DFT results

At the r2SCAN+rVV10 level, amorphous Ti35Zr6Te59 oxide (remark: a learned potential made the glass) shows a mass density of 4.99 g/cm3.
According to r²SCAN, monoclinic Ni3Se4 has a ρ of 6.87 g/cm3, a signed distance to the hull of all other phases (positive above) of 40 meV atom⁻¹, a cohesion energy of 3.77 eV atom⁻¹ and a N(E_F) of 0.42 per eV per atom. In the lab, it shows a density of 6.96 g/cm³ (wilkmanite, X-ray density).
According to r2SCAN+rVV10, amorphous Se-Si-As-Ge (29 at.% Si, 27 at.% As and 9 at.% Ge, balance Se) (remark: a learned potential made the glass) has a mass density of 3.83 g/cm3.
According to r²SCAN, Y4GaN5 in R-3m has a ρ of 5.40 g/cm3, a signed distance to the hull of all other phases (positive above) of 259 meV atom⁻¹ and a cohesion energy of 5.77 eV atom⁻¹.
According to r2SCAN+D4, α-GeSe has a ρ of 5.25 g/cm3. In experiments on it, the density is 5.52 g/cm³ (orthorhombic).
According to r2SCAN+rVV10, amorphous IGZO (In:Zn:Ga = 54:39:7) (remark: a learned potential made the glass) has a mass density of 6.347 g/cm3, an E-modulus of 100.466 GPa, a cation coordination number (mean) of 4.961, an average bond length of 2.085 Å and a per-atom formation energy of -1.705 eV atom⁻¹.
At the r²SCAN level, Zr5Fe4Ir in P4/mmm shows a ρ of 8.57 g/cm3.
At the r²SCAN level, La2N3Ru in Immm, #71 shows a ρ of 7.50 g/cm3, a cohesion energy of 5.86 eV atom⁻¹ and a N(E_F) of 0.03 per eV per atom.